Task: estimate the r²SCAN result for YHf2F11 in Ibam (at 300 K).
Answer: median free path (heat carriers) 3.0 nm, median speed (heat carriers) 2.4 km/s and median lifetime (heat carriers) 1.3 ps

Q: What does r2SCAN+rVV10 give for BaCaZnP2 in Cmc21 (at 300 K)?
A: The median free path (heat carriers) is 41 nm, the median speed (heat carriers) is 2.4 km/s and the median lifetime (heat carriers) is 14 ps.

Task: estimate the r2SCAN+U result for FeVAsO$_{6}$ in P4$_{2}$nm, No. 102 (600 K).
Answer: median free path (heat carriers) 17 nm, median speed (heat carriers) 4.4 km/s and median lifetime (heat carriers) 2.9 ps

Task: estimate the r2SCAN+U result for Mg$_{2}$CoF$_{6}$ in R3, No. 146 (300 K).
Answer: median free path (heat carriers) 32 nm, median speed (heat carriers) 3.0 km/s and median lifetime (heat carriers) 9.1 ps

Task: estimate the r²SCAN result for CrTeS in F-43m, No. 216 (300 K).
Answer: median free path (heat carriers) 17 nm, median speed (heat carriers) 1.4 km/s and median lifetime (heat carriers) 11 ps

Task: estimate the r2SCAN+U result for ZnCo(PO4)(OH) in P-1 (at 300 K).
Answer: median free path (heat carriers) 28 nm, median speed (heat carriers) 2.7 km/s and median lifetime (heat carriers) 8.3 ps

Task: estimate the r²SCAN result for Sr$_{3}$BiO$_{3}$Cl$_{3}$ in Pnma, No. 62 (300 K).
Answer: median free path (heat carriers) 14 nm, median speed (heat carriers) 1.7 km/s and median lifetime (heat carriers) 8.2 ps

Task: estimate the r²SCAN result for Y$_{3}$CuGeSe$_{7}$ in P6$_{3}$, No. 173 (600 K).
Answer: median free path (heat carriers) 12 nm, median speed (heat carriers) 2.2 km/s and median lifetime (heat carriers) 4.6 ps

Task: estimate the r2SCAN+U result for SrV$_{2}$(P$_{2}$O$_{7}$)$_{2}$ in P-1, No. 2 (600 K).
Answer: median free path (heat carriers) 2.0 nm, median speed (heat carriers) 2.5 km/s and median lifetime (heat carriers) 0.85 ps

Q: What does r2SCAN+U give for MgCoF$_{4}$ in I4$_{1}$md, No. 109 (600 K)?
A: The median free path (heat carriers) is 9.2 nm, the median speed (heat carriers) is 3.2 km/s and the median lifetime (heat carriers) is 2.5 ps.

Task: estimate the r2SCAN+rVV10 result for CuGeO$_{3}$ in C2/m, No. 12 (600 K).
Answer: median free path (heat carriers) 14 nm, median speed (heat carriers) 2.8 km/s and median lifetime (heat carriers) 4.7 ps

Q: What does r²SCAN give for La3(BO3)S3 in P-1 (at 600 K)?
A: The median free path (heat carriers) is 18 nm, the median speed (heat carriers) is 2.6 km/s and the median lifetime (heat carriers) is 5.7 ps.

Q: What does r²SCAN give for spinel ZnIn$_{2}$O$_{4}$ (600 K)?
A: The median free path (heat carriers) is 55 nm, the median speed (heat carriers) is 2.9 km/s and the median lifetime (heat carriers) is 17 ps.

Task: estimate the r²SCAN result for CdSeO$_{4}$ in Pmn2$_{1}$, No. 31 (300 K).
Answer: median free path (heat carriers) 9.1 nm, median speed (heat carriers) 2.0 km/s and median lifetime (heat carriers) 5.6 ps

Task: estimate the r²SCAN result for Sr4AlRuO8 in Cmmm (at 600 K).
Answer: median free path (heat carriers) 16 nm, median speed (heat carriers) 3.5 km/s and median lifetime (heat carriers) 4.8 ps

Q: What does r²SCAN give for epsilon-Lu$_{2}$S$_{3}$ (600 K)?
A: The median free path (heat carriers) is 53 nm, the median speed (heat carriers) is 2.2 km/s and the median lifetime (heat carriers) is 20 ps.